Computed values

compound, space group, system, method, total magnetic moment per atom [μ_B/atom]
K₃Ce₂ScSe₆, C2/m, -, r2SCAN+rVV10, 0.00
Ca₃Mg₄Sn₄, Immm, -, r2SCAN+rVV10, 0.00
Cu₂CdGeTe₂Se₂, C2, -, DFT (r2SCAN), 0.00
Sr₅Bi₃O, I4/mcm, -, DFT (r2SCAN), 0.00
Ga₄V₂O₉, P3̄c1, -, DFT (r2SCAN), 0.00
antiperovskite Y₃InC, -, -, DFT (r2SCAN), 0.00
ScIrO4, P21/c, -, DFT (r2SCAN), 0.00
BaMnGe, P4/nmm, under 1 GPa, DFT (PBEsol), 0.75
IrNi₆Au, P4/mmm, lattice fixed to that of IrNi₆Cu, hybrid DFT (HSE06), 0.82
CsTl2CuBr5, I422, -, r2SCAN+U+rVV10, 0.00
CoSbS, P213, -, r2SCAN+rVV10, 0.00
RuRh5Pd4Al8Ge2, I-4m2, -, DFT (r2SCAN), 0.00
WNi₃Cu₂, C2/m, -, DFT (r2SCAN), 0.00
Ba₂NiUO₆, Fm3̄m, -, r2SCAN+U, 0.20
Ag₂CdSnSe₂S₂, P2₁, -, r2SCAN+rVV10, 0.00
Sr₃CoPtO₆, C2/c, -, r2SCAN+U, 0.27